DFT results

| formula | symmetry | theory | volume of the conventional unit cell [Å³] | number of formula units Z |
|---|---|---|---|---|
| hexagonal CaZn3Al2 | P6/mmm, no. 191 | r2SCAN | 325.1 | 3 |